First-principles data

Crystal & Symmetry & Case & Method & Sommerfeld coefficient γ (r2SCAN, SOC-corrected where applicable) [mJ/(mol K²)] \\
\hline
ZnY$_4$S$_2$ & Cmcm, no. 63 & - & r2SCAN with the coupling to phonons & 21.22 \\
RhKAs & P4/nmm, no. 129 & - & r2SCAN with the coupling to phonons & 5.60 \\
Al$_3$Ni$_2$Si & R3m, no. 160 & spin-orbit: if heavy & r2SCAN with the coupling to phonons & 7.25 \\
Al$_2$NiNb$_5$ & I4/mcm, no. 140 & spin-orbit: if heavy & r2SCAN with the coupling to phonons & 19.37 \\